First-principles data

## scheelite-type KTcO₄, (001)-oriented surface, 12.6 Å film
SevenNet-l3i5 (machine-learned potential) results
surface energy: 0.15 J m⁻²

## BaPdS [Immm]
DFT (r2SCAN) results
total magnetic moment per atom: 0.00 μB/atom

## AgBi₃O₂(PO₄)₂ [P1], bismuth-on-silver antisite defect (Bi_{Ag}), in equilibrium with the phases into which the crystal would decompose
r2SCAN with HSE06 band edges results
remark: further charges may be stable
E_form (EF at midgap): 1.15 eV

## Ga₂Al₄P₃As₃ [P3m1]
DFT (PBEsol) results
hole effective mass (harmonic mean over directions): 0.305 m0
shear modulus (VRH average): 42.68 GPa
VRH Young's modulus: 108.3 GPa
c11: 140.5 GPa
c12: 52.45 GPa

## HfCoAl [P-62m]
DFT (r2SCAN) results
partial DOS of Hf 5d states at EF per eV and Hf atom: 0.59
partial DOS of Co 3d states at EF per eV and Co atom: 0.57
partial DOS of Al 3p states at EF per eV and Al atom: 0.40

## Mg2CdZnO4 [I-42m], Li on Zn's site, in the growth that favours it most
r2SCAN with HSE06 band edges results
remark: further charges may be stable
E_form (EF at midgap): 1.32 eV

## K₂MnCl₄ [P2₁/c]
r2SCAN+U+rVV10 results
E_hull: 35 meV atom⁻¹
mass density: 2.30 g/cm³

## Cs₆H₂Br₃Cl [C2/m]
r2SCAN+rVV10 results
E_hull: 44 meV atom⁻¹
cohesive energy: 2.73 eV/atom
mass density: 3.63 g/cm³

## Pmmn RuB2(001) on R3m MoS2(0001)
r2SCAN+rVV10 with HSE06 band edges results
remark: this method failed a lab check: a barrier's change between two metals on one substrate
electron barrier height: 0.384 eV
hole barrier height: 1.03 eV

## Ga₄SbP₃ [Amm2]
r2SCAN+rVV10 results
atomic volume: 22.1 Å³/atom

## SiSe2 [P21/c], Si on Se's site, site 4e at 0.16 0.03 0.2
r2SCAN+rVV10 with HSE06 band edges results
ZPL position for hole capture by a center of charge -1: 2.06 eV
lattice relaxation energy for hole capture by the -1 charge state: 0.57 eV
mean phonon energy Eph for capture of a hole by the -1 charge state: 26 meV
classical barrier for nonradiative hole capture in charge state -1: 0.99 eV
emission peak energy for radiative hole capture in charge state -1: 1.50 eV
PL band width W(300 K) for hole capture by the -1 state: 0.42 eV

## LiIn2CrBr6 [P21/c]
r2SCAN+U+rVV10 results
E_hull: 56 meV atom⁻¹
mass density: 4.69 g/cm³